First-principles data

| Crystal | Symmetry | Theory | Result |
|---|---|---|---|
| ErRh2B2C | I4/mmm, No. 139 | r2SCAN | volume of the conventional unit cell 145.2 Å³; number of formula units Z 2 |
| LiBaSrBiSe | P63mc | r2SCAN | volume of the conventional unit cell (Z = 2) 323.4 Å³ |
| Y2SbO5 | P-1, No. 2 | r²SCAN+rVV10 | conventional cell volume (Z = 8) 865.9 Å³ |
| Ni2GeSi | Pmn21 | LDA | volume of the conventional unit cell 96.47 Å³; number of formula units Z 2 |